Simulation summary

optB86b-vdW run on Pt2Mo-type VNi2 [Immm], +3.6% biaxial strain in the (001) plane finished: density of states within about 0.2 eV of the Fermi level = 0.964 states/eV per atom, mean Fermi velocity = 3.218 10⁵ m/s
WC run on AgTi5 [P-6m2] finished: density of states within about 0.2 eV of the Fermi level = 1.069 states/eV per atom
SCAN+rVV10 run on SrCu4Ge3 [P4/mmm] finished: density of states within about 0.2 eV of the Fermi level = 0.385 states/eV per atom
PBEsol+SOC run on CaAg3Ga [I4mm] finished: density of states within about 0.2 eV of the Fermi level = 0.426 states/eV per atom
DFT (PBEsol) run on FeNi4In5 [P4/mmm] finished: density of states within about 0.2 eV of the Fermi level = 0.666 states/eV per atom, spin polarisation near the Fermi level = -37.78 %, largest spin moment on one atom = 2.180 μB
r2SCAN+SOC run on YTi2InC [P4/mmm], on the lattice of ScTi2InC finished: density of states within about 0.2 eV of the Fermi level = 0.618 states/eV per atom
DFT (PBEsol) run on PtB, (100)-cut slab, about 8 Å thick, with Ni for the outermost Pt (remark: doubtful) finished: density of states within about 0.2 eV of the Fermi level = 0.345 states/eV per atom
HSE06 hybrid DFT run on Ba3Al2GeSi [Imm2] finished: density of states within about 0.2 eV of the Fermi level = 0.308 states/eV per atom
DFT (PBEsol) run on TiMo2TaSi4 [Pmm2] finished: density of states within about 0.2 eV of the Fermi level = 0.419 states/eV per atom, shear modulus (Hill average) = 91.29 GPa, Young's modulus (Hill average) = 235.8 GPa, Poisson's ratio (Hill average) = 0.292, longitudinal speed of sound in a polycrystal = 6.440 km/s, transverse speed of sound in a polycrystal = 3.493 km/s
DFT (PBEsol) run on BaAg2 [P6/mmm] finished: density of states within about 0.2 eV of the Fermi level = 0.387 states/eV per atom, mean Fermi velocity = 6.168 10⁵ m/s, shear modulus (Hill average) = 16.31 GPa, Young's modulus (Hill average) = 42.91 GPa, elastic constant C11 = 74.83 GPa, elastic constant C12 = 44.31 GPa
r2SCAN meta-GGA run on CoInSn [P4mm], at 4 GPa finished: density of states within about 0.2 eV of the Fermi level = 0.421 states/eV per atom, spin polarisation near the Fermi level = -5.99 %, largest spin moment on one atom = 0.932 μB
r2SCAN meta-GGA run on Mn4ZnGaN2 [P-6m2] finished: density of states within about 0.2 eV of the Fermi level = 0.446 states/eV per atom, spin polarisation near the Fermi level = -0.51 %, largest spin moment on one atom = 3.119 μB